At the DFT (r2SCAN) level, BaZnCr2O8 [R-3] shows an energy offset between the first and second valence bands of 0.01 eV.
At the r²SCAN+rVV10 level, Rb3NdTb2S6 [C2/m] shows an energy offset between the first and second valence bands of 0.00 eV.
At the r²SCAN+rVV10 level, monoclinic C6H6N4S2 [P21/c] shows an energy offset between the first and second valence bands of 0.00 eV.
According to DFT (r2SCAN), RbNa3Li12Si4O16 [I4/m] has an energy offset between the first and second valence bands of 0.04 eV.